Calculated properties

BaSnZr2O6 (Cmcm) | r2SCAN | unit cell volume (Z = 4) 590.4 Å³
BaCuGa (P6̄m2, hexagonal) | PBEsol | unit cell volume 76.31 Å³ | number of formula units Z 1
WSeS (P-6m2) | PET-MAD-S 1.6+D3(BJ) (machine-learned potential) | unit cell volume (12 atoms) 231.8 Å³ | volume per atom 19.31 Å³
TiPdZn2 (Fm-3m) | PBE | unit cell volume 235.5 Å³ | number of formula units Z 4
TlRuO₃ (R3̄, rhombohedral) | HSE06 | unit cell volume (hexagonal axes) 588.0 Å³ | number of atoms in the cell 30 | volume per atom 19.60 Å³
AgInSe₂ (C2/m, monoclinic) | BEEF-vdW | unit cell volume 192.6 Å³ | number of atoms in the cell 8
LiSr2Ge6 (Amm2) | r2SCAN | unit cell volume 404.1 Å³ | number of atoms in the cell 18 | volume per atom 22.45 Å³
PtGaAlO5 (P-1) | r2SCAN | unit cell volume 154.7 Å³ | number of formula units Z 2
InI (Cmcm, orthorhombic) | optB86b-vdW | unit cell volume (Z = 4) 291.9 Å³ | volume per atom 36.49 Å³
MoCu₅ (R3̄c, rhombohedral) | r²SCAN+rVV10 | unit cell volume (hexagonal axes) 440.4 Å³ | number of atoms in the cell 36 | volume per atom 12.23 Å³
ordered Hg₀.₂Zn₀.₈S (R3m, rhombohedral) | PBEsol | unit cell volume (hexagonal axes, 30 atoms) 611.1 Å³
Rb₂TeBr₄I₂ (I4/m, tetragonal) | r2SCAN | unit cell volume 703.5 Å³ | number of formula units Z 2 | volume per atom 39.09 Å³